monoclinic K2UNp2S6 in C2/m, #12 / r²SCAN+rVV10 / unit cell volume (Z = 2): 640.9 Å³ / volume per atom: 29.13 Å³
orthorhombic Hf2ZrMoSi2 in Fmm2, #42 / optB86b-vdW / unit cell volume (Z = 4): 418.5 Å³ / volume per atom: 17.44 Å³